- TiLaPO [P4/nmm]: r²SCAN elastic shear modulus 42.6 GPa, elastic modulus (E) 110 GPa, Poisson's ratio ν 0.29, ρ 5.14 g/cc, K 87.9 GPa, universal anisotropy index (5G_V/G<sub>R</sub> + K<sub>V</sub>/K<sub>R</sub> − 6) 0.28
- Mn<sub>2</sub>MgTe<sub>4</sub> [Fd-3m], temp. 300 K: r2SCAN+rVV10 50% quantile of the κ<sub>L</sub>-weighted phonon frequency distribution 31 cm⁻¹, 90% quantile of the κ<sub>L</sub>-weighted phonon frequency distribution 73 cm⁻¹
- Y4PtAl [F-43m]: r²SCAN Y 4d PDOS at E<sub>F</sub> (states/eV/Y atom) 0.98, Pt 5d PDOS at E<sub>F</sub> (states/eV/Pt atom) 0.15, Al 3p PDOS at E<sub>F</sub> (states/eV/Al atom) 0.42
- CoCaB<sub>4</sub> [Pbam]: r²SCAN Ca 3d PDOS at E<sub>F</sub> (states/eV/Ca atom) 0.048, Co 3d PDOS at E<sub>F</sub> (states/eV/Co atom) 0.42, B 2p PDOS at E<sub>F</sub> (states/eV/B atom) 0.073
- NiHf<sub>6</sub>P<sub>2</sub> [P-62m]: r²SCAN Hf 5d orbital occupancy per atom 3.1, centroid of the occupied Hf 5d PDOS (E<sub>F</sub> = 0) -2.13 eV, Ni 3d orbital occupancy per atom 8.7, centroid of the occupied Ni 3d PDOS (E<sub>F</sub> = 0) -2.90 eV, P 3p orbital occupancy per atom 3.7, centroid of the occupied P 3p PDOS (E<sub>F</sub> = 0) -4.20 eV
- ZnCd<sub>2</sub>Se<sub>3</sub> [Imm2], H<sub>i</sub> defect, at the allowed chemical potentials that minimize its formation energy: r2SCAN+rVV10 with HSE06 band edges formation energy at the VBM for charge state +1 0.67 eV, formation energy at the VBM for charge state -1 3.64 eV
- IrScSb [F-43m]: r²SCAN Sc 3d PDOS at E<sub>F</sub> (states/eV/Sc atom) 0.90, Ir 5d PDOS at E<sub>F</sub> (states/eV/Ir atom) 0.67, Sb 5s PDOS at E<sub>F</sub> (states/eV/Sb atom) 0.024, Sb 5p PDOS at E<sub>F</sub> (states/eV/Sb atom) 0.65
- La4SbNSe2 [Cmcm]: r2SCAN+rVV10 La 5d PDOS at E<sub>F</sub> (states/eV/La atom) 0.87, La 4f PDOS at E<sub>F</sub> (states/eV/La atom) 0.11, Sb 5s PDOS at E<sub>F</sub> (states/eV/Sb atom) 0.013, Sb 5p PDOS at E<sub>F</sub> (states/eV/Sb atom) 0.051, N 2p PDOS at E<sub>F</sub> (states/eV/N atom) 0.14, Se 4p PDOS at E<sub>F</sub> (states/eV/Se atom) 0.043
- PbSr<sub>2</sub>Cl<sub>6</sub> [P4<sub>2</sub>/mnm]: r2SCAN+rVV10 shifted to the HSE06 gap long-wavelength refractive index 1.73, ion-clamped dielectric constant 3.01, real part of the complex refractive index at 589 nm 1.77, optical birefringence (λ → ∞) 0.042, refractive-index anisotropy at 589 nm 0.045, ν<sub>d</sub> 30
- hexagonal Mn<sub>3</sub>Ge [P6<sub>3</sub>/mmc]: r²SCAN elastic shear modulus 61 GPa
- ScLaC(013) slab [Pmmn], outermost layer La, subsurface Sc and C: r2SCAN+rVV10 workfunction 2.97 eV
- Mg<sub>4</sub>Te<sub>3</sub>O [P-43m]: MACE-MPA-0 (machine-learned potential) lowest zone-center optical phonon frequency (negative if imaginary) 44.12 cm⁻¹